{"formula": "monoclinic sodium iodide (NaI2)", "sg": "C2/m, No. 12", "xc": "DFT (PBEsol)", "density [g/cm³]": 4.021, "mean distance to the nearest neighbour [Å]": 3.034, "lattice constant a [Å]": 6.451, "lattice constant b [Å]": 6.348, "lattice constant c [Å]": 11.22, "β of the conventional cell [°]": 95.93}
{"formula": "amorphous aluminum silicon hafnium oxynitride (Si/(Al+Si+Hf) = 0.36, Hf/(Al+Si+Hf) = 0.22, N/(N+O) = 0.21)", "xc": "r²SCAN+rVV10", "remark": "a learned potential made the glass", "density [g/cm³]": 4.571, "Young's modulus [GPa]": 137.912, "mean coordination of the cations": 4.607, "mean bond length [Å]": 1.857, "formation energy [eV/atom]": -2.772}
{"formula": "trigonal La2WO5(O2)", "sg": "P3, No. 143", "xc": "r²SCAN+rVV10", "density [g/cm³]": 7.06, "energy above competing phases [meV/atom]": 57, "cohesive energy [eV/atom]": 6.62}
{"formula": "a-Se0.75Ge0.14Si0.11", "xc": "a learned potential", "density [g/cm³]": 3.615, "number density [atoms/nm³]": 30.036, "mean coordination": 2.501}